Simulation summary

compound	symmetry	case	method	remark	result	lab value
palladium aluminum selenide Pd5AlSe	No. 123	-	r2SCAN meta-GGA	-	electric field gradient (EFG) V_zz at aluminum nuclei -0.44 ×10²¹ V/m²; EFG asymmetry (Al) 0.00; size of the Al NMR quadrupolar coupling C_Q 1.58 MHz; highest Al NQR frequency 0.473 MHz; electric field gradient (EFG) V_zz at selenium nuclei 4.54 ×10²¹ V/m²; EFG asymmetry (Se) 0.00	-
Li2AcNpF8	I-4	-	r2SCAN meta-GGA	-	abs(m_spin) on Np (SOC) 3.37 Bohr magnetons	-
Pd2AgSb2	C2/m	-	r2SCAN meta-GGA	-	nearest-neighbour Pd–Sb distance 2.74 Å; nearest-neighbour Pd–Ag distance 2.80 Å	-
CuBe2BSe4	No. 121	-	r2SCAN meta-GGA	-	atomic volume 17.0 Å3/atom	-
BiSiSe3	No. 148	-	HSE06 + SOC	-	intrinsic S at 600 K -198 μV/K; intrinsic S at 900 K -87 μV/K	-
BeZn2O3	Imm2	-	r2SCAN meta-GGA	-	lowest zone-center optical phonon frequency (negative if imaginary) 119.8 cm^-1	-
Sr2IrCuC	P4/mmm	-	r2SCAN meta-GGA	-	average QTAIM atomic volume of Sr 19.5 Å3; average QTAIM atomic volume of Ir 30.3 Å3; average QTAIM atomic volume of Cu 31.4 Å3; average QTAIM atomic volume of C 13.6 Å3	-
beta-SnB4O7	-	O_{i}, growth conditions most conducive to defect formation	r²SCAN with HSE06 band edges	further charges may be stable	ΔH_f (E_F = E_VBM + E_g/2) 4.14 eV	-
ScCo2Sn	P4/mmm	P4/mmm order with 33% unlike pairs	DFT-LDA	doubtful	ΔE relative to the Fm-3m configuration 188.4 meV/atom	-
MgSb2F8	No. 12	121Sb Mössbauer spectrum	r²SCAN+rVV10	-	Sb Mössbauer isomer shift with respect to InSb -8.86 mm/s; eQV_zz(Sb) -11.10 mm/s; electric field gradient (EFG) V_zz at antimony nuclei 25.3 ×10²¹ V/m²; EFG asymmetry (Sb) 0.78	-
Zn2C	Pn-3m	no spin	r2SCAN meta-GGA	-	E_form 0.56 eV per atom	-
Ba3YB9O18	P63/m	neutral B vacancy, site 6h at 0.5 0.12 0.25, B-rich	r2SCAN meta-GGA	-	ΔE_f without atomic relaxation 10.93 eV; ΔM_net 1 Bohr magnetons	-
vanadium oxide V2O5	No. 12	-	r2SCAN meta-GGA	-	α_e 2.75; electron polaron binding energy E_p 259 meV; Fröhlich α (holes) 3.34; polaron binding energy E_p (holes) 326 meV; averaged LO-phonon energy E_LO 92 meV	-
Tl2CuSnS4	I-4	-	r²SCAN+rVV10	-	electron mass m* in the basal (ab) plane 3.2 m_0; effective electron mass in the c direction 5.0 m_0	-
Hf-Ni-Al compound Hf2Ni3Al9	No. 15	-	r2SCAN meta-GGA	-	average QTAIM atomic volume of Hf 16.5 Å3; average QTAIM atomic volume of Ni 24.6 Å3; average QTAIM atomic volume of Al 11.0 Å3	-
yttrium zinc nitride YZn3N3	No. 194	Zr_{Y}	HSE06 hybrid DFT	-	(0/+) level relative to the valence band maximum 1.84 eV; (0/+) level's depth below the conduction band minimum 0.00 eV	-
barium cerium uranium nitride Ba3Ce2UN6	No. 12	-	r2SCAN meta-GGA	-	nearest-neighbour U–N distance 2.28 Å; nearest-neighbour Ce–N distance 2.45 Å; nearest-neighbour Ba–N distance 2.87 Å	-
magnesium cadmium tin oxide MgCdSnO4	No. 74	-	r2SCAN meta-GGA	-	E_hull 0.0 meV/atom; cohesion energy 4.52 eV per atom; ρ_calc 5.98 g/cm³; heat of formation with spin-orbit effects included -2.031 eV per atom	-
B5As2P3	No. 160	-	DFT-LDA	-	computed band-gap energy 1.00 eV	-
La2Rh3CuSi4	P-4m2	-	r2SCAN meta-GGA	-	imaginary part of the dielectric constant due to interband transitions at 0.5 eV 98; imaginary part of the dielectric constant due to interband transitions at 0.75 eV 56; imaginary part of the dielectric constant due to interband transitions at 1 eV 36; imaginary part of the dielectric constant due to interband transitions at 1.25 eV 25; imaginary part of the dielectric constant due to interband transitions at 1.5 eV 14; imaginary part of the dielectric constant due to interband transitions at 2 eV 12	-
calcium gold aluminum germanide Ca2Au3Al4Ge	No. 115	-	r2SCAN meta-GGA	-	electronic density of states at the Fermi level N(E_F) 0.41 per eV per atom	-
Ba8Fe3N8	C2/m	-	r2SCAN meta-GGA	-	E_form -0.69 eV per atom	-
strontium rhodium ruthenium oxide Sr2RhRuO6	No. 148	-	HSE06 hybrid DFT	-	computed smallest valence-to-conduction band separation at the same k-point 1.44 eV	-
gold aluminum selenide AuAlSe2	No. 84	-	DFT (PBEsol)	doubtful: two programs disagree under PBEsol	atomic volume 27.2 Å3/atom	-
La6As2SbBi2P	No. 12	-	DFT (PBEsol)	-	atomic volume 31.1 Å3/atom	-
GeO2	No. 119	-	r2SCAN meta-GGA	-	ω_max 969 cm^-1; highest Γ-point LO phonon wavenumber 968 cm^-1; mean vibrational frequency 428 cm^-1; Debye temperature from the mean phonon frequency 821 K; width of the widest forbidden frequency range between phonon bands 231 cm^-1; E_ZPE 79.6 meV/atom	GeO2 (rutile, P42/mnm): Debye temperature = 773.3 K (293 K, from elastic constants, Hill average of single-crystal elastic constants, ultrasonic pulse)
strontium tantalum fluoride SrTaF7	No. 11	Ta_{Sr}	r²SCAN with HSE06 band edges	further charges may be stable	unpaired electron number in the q = +3 state 0.00; unpaired electron number in the q = +2 state 1; unpaired electron number in the q = +1 state 2	-
yttrium bismuth oxide YBiO4	No. 14	-	r2SCAN meta-GGA	-	computed band-gap energy 1.33 eV	-
barium calcium gallium oxide BaCaGa4O8	No. 44	-	r2SCAN meta-GGA	-	C11 147 GPa; C12 52.0 GPa; C13 55.1 GPa; C22 181 GPa; C23 65.5 GPa; C33 157 GPa	-
Ba3Sc(CO3)F7	Cmcm	F vacancy, site 16h at 0.12 0.24 0.5	DD-RSH-CAM	-	(0/+) level relative to the valence band maximum 8.05 eV; (0/+) level's depth below the conduction band minimum 2.39 eV; (-/0) level relative to the valence band maximum 8.73 eV; (-/0) level's depth below the conduction band minimum 1.71 eV	-
babingtonite (Ca2Fe2Si5O14(OH))	-	-	r²SCAN+U	-	E_hull 1 meV/atom; ρ_calc 3.38 g/cm³	density = 3.36 g/cm³ (babingtonite)
rubidium sodium molybdenum oxide RbNaMoO4	No. 11	-	r2SCAN meta-GGA	-	average QTAIM atomic volume of Rb 27.4 Å3; average QTAIM atomic volume of Na 9.2 Å3; average QTAIM atomic volume of Mo 11.1 Å3; average QTAIM atomic volume of O 19.8 Å3	-